{"formula": "trigonal Mg2Sc2Zr2N3", "sg": "P-3m1, no. 164", "xc": "r²SCAN", "volume per atom [Å3/atom]": 15.5}